{"compound": "Cs2Ge2S5", "space_group": "No. 15", "method": "r2SCAN+rVV10", "mean phonon frequency (Cs) [cm-1]": 55, "mean phonon frequency (Ge) [cm-1]": 209, "mean phonon frequency (S) [cm-1]": 229}
{"compound": "BBiCo2O10P2", "space_group": "No. 11", "method": "r2SCAN+U", "mean phonon frequency (Bi) [cm-1]": 106, "mean phonon frequency (Co) [cm-1]": 200, "mean phonon frequency (B) [cm-1]": 813, "mean phonon frequency (P) [cm-1]": 647, "mean phonon frequency (O) [cm-1]": 525}
{"compound": "K2O12SrV4", "space_group": "No. 125", "method": "r2SCAN", "mean phonon frequency (K) [cm-1]": 121, "mean phonon frequency (Sr) [cm-1]": 129, "mean phonon frequency (V) [cm-1]": 407, "mean phonon frequency (O) [cm-1]": 420}
{"compound": "SrRh2(SeO3)4", "space_group": "P2/m", "method": "r2SCAN", "mean phonon frequency (Sr) [cm-1]": 125, "mean phonon frequency (Rh) [cm-1]": 249, "mean phonon frequency (Se) [cm-1]": 257, "mean phonon frequency (O) [cm-1]": 447}